Simulation summary

* HfPt₃/β-Ga₂O₃(100) Schottky contact: r2SCAN meta-GGA interface energy 0.12 J/m²
* ScAg on AlN(0001): r2SCAN meta-GGA interface energy 0.67 J/m²